DFT results

Interstitial H in Al2Si2O7 [C2/c] was studied in the study of a defect (r²SCAN, against HSE06's band edges), where its mid-gap defect formation energy in the most favourable chemical-potential limit equals 1.36 eV. Within the study of a defect (r²SCAN+rVV10, against HSE06's band edges), As on Te's site in ZnTe [P6422] is found to have a mid-gap defect formation energy in the most favourable chemical-potential limit of 0.10 eV. H at an interstitial site in hexagonal BaHfGe3O9 [P-6c2] was studied in the study of a defect (r²SCAN, against HSE06's band edges), where its mid-gap defect formation energy in the most favourable chemical-potential limit equals 0.37 eV. Li at an interstitial site in orthorhombic Ba4Ti3O10 [Fmm2] was studied in the study of a defect (r²SCAN, against HSE06's band edges, with one trapped carrier's self-interaction removed), where its mid-gap defect formation energy in the most favourable chemical-potential limit equals -0.17 eV and its midgap interstitial formation energy E_form relative to the elemental phase equals -0.58 eV. Interstitial Cu in RhBO3 [R-3c] was studied in the study of a defect (r²SCAN, against HSE06's band edges), where its mid-gap defect formation energy in the most favourable chemical-potential limit equals 4.77 eV and its Cu_i formation energy (E_F at midgap, elemental Cu reference) equals 4.64 eV. Within the study of a defect (r²SCAN+rVV10, against HSE06's band edges), a substitutional Ag impurity at the Ca site in tetragonal Ca4Bi2O [I4/mmm] is found to have a mid-gap defect formation energy in the most favourable chemical-potential limit of 0.72 eV and a defect formation energy at mid-gap on the lowest-energy site under the most favorable growth conditions of 0.72 eV. Within the study of a defect (r²SCAN, against HSE06's band edges), Si on S's site in Cd4ZnS5 [R3m] is found to have a mid-gap defect formation energy in the most favourable chemical-potential limit of 2.36 eV. Within the study of a defect (r²SCAN, against HSE06's band edges), H at an interstitial site in orthorhombic Hg4TeS3 [Pmn2_1] is found to have a mid-gap defect formation energy in the most favourable chemical-potential limit of 0.33 eV. Within the study of a defect (r²SCAN+rVV10, against HSE06's band edges), Cl at an interstitial site in tetragonal MgHg2Cd2Se5 [I-4m2] is found to have a mid-gap defect formation energy in the most favourable chemical-potential limit of 1.82 eV and a midgap interstitial formation energy E_form relative to the elemental phase of -0.09 eV. Within the study of a defect (r²SCAN+rVV10, against HSE06's band edges), a substitutional Bi impurity at the S site in tetragonal Mg2Cd3TeS4 [I-4m2] is found to have a mid-gap defect formation energy in the most favourable chemical-potential limit of 2.04 eV and a defect formation energy at mid-gap on the lowest-energy site under the most favorable growth conditions of 2.04 eV. Within the study of a defect (r²SCAN, against HSE06's band edges), Cu at an interstitial site in tetragonal Cd2OSe [I-42d] is found to have a mid-gap defect formation energy in the most favourable chemical-potential limit of 0.21 eV and a midgap interstitial formation energy E_form relative to the elemental phase of 0.21 eV. A substitutional Ag impurity at the Zn site in orthorhombic Cd2ZnS3 [Imm2] was studied in the study of a defect (r²SCAN, against HSE06's band edges, with one trapped carrier's self-interaction removed), where its mid-gap defect formation energy in the most favourable chemical-potential limit equals 0.56 eV. Within the study of a defect (r²SCAN, against HSE06's band edges), H at an interstitial site in tetragonal Al2AsP [P-4m2] is found to have a mid-gap defect formation energy in the most favourable chemical-potential limit of 1.86 eV. A substitutional K impurity at the Ba site in cubic Ba2IrNbO6 [Fm-3m] was studied in the study of a defect (r²SCAN, against HSE06's band edges), where its mid-gap defect formation energy in the most favourable chemical-potential limit equals -0.75 eV. Within the study of a defect (r²SCAN, against HSE06's band edges), F at an interstitial site in orthorhombic HfTiO4 [P2_12_12] is found to have a mid-gap defect formation energy in the most favourable chemical-potential limit of 2.47 eV and a F_i formation energy (E_F at midgap, elemental F reference) of -0.32 eV. Within the study of a defect (r²SCAN, against HSE06's band edges), a substitutional Ga impurity at the Zn site in orthorhombic Zn2VN3 [Cmc2_1] is found to have a mid-gap defect formation energy in the most favourable chemical-potential limit of -0.25 eV.